O3-potassium chromium disulfide, evaluated at temperature T = 300 K
functional: r2SCAN
median phonon MFP for thermal transport: 24 nm
median group velocity of heat-carrying phonons: 3.0 km s⁻¹
median lifetime of heat-carrying phonons: 7.3 ps

tetragonal ordered Mg₀.₅Cd₀.₅Te (I-42d), neutral Te vacancy (V_Te), Te-rich conditions
functional: r2SCAN+rVV10
formation energy: 3.19 eV

Ba2AlSbTe5 (Pnma)
functional: HSE06
calculated energy gap: 2.04 eV

rhombohedral Rb₃TaTeSe₃ (R3m)
functional: r2SCAN+rVV10
mean energy of the filled tellurium 5p states measured from the valence band edge: -0.96 eV
occupation n_4p per Se atom: 4.8
mean energy of the filled selenium 4p states measured from the valence band edge: -1.38 eV